Calculated properties

crystal & symmetry & method & result \\
\hline
Ba2IrO4 & P21/c & r²SCAN & mean Bader charge (Ba) 1.59 e; mean Bader charge (Ir) 1.45 e; mean Bader charge (O) -1.15 e \\
ScFeRhSi₂ & I-4m2, #119 & r²SCAN & mean Bader charge (Sc) 1.65 e; mean Bader charge (Fe) -0.24 e; mean Bader charge (Rh) -1.55 e; mean Bader charge (Si) 0.06 e \\
TaPdZn$_{2}$ & P4/mmm & r²SCAN & mean Bader charge (Ta) 0.55 e; mean Bader charge (Pd) -0.51 e; mean Bader charge (Zn) -0.02 e \\
Bi3O4Br & Pnna & r²SCAN & mean Bader charge (Bi) 1.89 e; mean Bader charge (O) -1.24 e; mean Bader charge (Br) -0.74 e \\
KAlP4O12 & C2/m & r²SCAN & mean Bader charge (K) 0.91 e; mean Bader charge (Al) 2.63 e; mean Bader charge (P) 3.89 e; mean Bader charge (O) -1.59 e \\
LuFe4Cm3O12 & Pm & r2SCAN+U & mean Bader charge (Lu) 2.22 e; mean Bader charge (Fe) 1.88 e; mean Bader charge (Cm) 2.12 e; mean Bader charge (O) -1.34 e \\
Rb$_{2}$RhF$_{6}$ & P$\bar{3}$m1 & r²SCAN & mean Bader charge (Rb) 0.93 e; mean Bader charge (Rh) 2.00 e; mean Bader charge (F) -0.64 e \\
BaAg$_{4}$Ge$_{2}$ & Cmmm & r²SCAN & mean Bader charge (Ba) 1.28 e; mean Bader charge (Ag) -0.14 e; mean Bader charge (Ge) -0.36 e \\
Cs$_{2}$NaSnSb$_{2}$ & Ibam & r2SCAN+rVV10 & mean Bader charge (Cs) 0.68 e; mean Bader charge (Na) 0.79 e; mean Bader charge (Sn) 0.22 e; mean Bader charge (Sb) -1.18 e \\
Y$_{3}$CS$_{2}$ & C2/m & r²SCAN & mean Bader charge (Y) 1.82 e; mean Bader charge (C) -2.35 e; mean Bader charge (S) -1.55 e \\
Zr$_{2}$Co$_{2}$Si & C2/c & r²SCAN & mean Bader charge (Zr) 1.46 e; mean Bader charge (Co) -1.19 e; mean Bader charge (Si) -0.54 e \\
K4CoO4 & P42/nmc & r2SCAN+U & mean Bader charge (K) 0.82 e; mean Bader charge (Co) 1.66 e; mean Bader charge (O) -1.24 e \\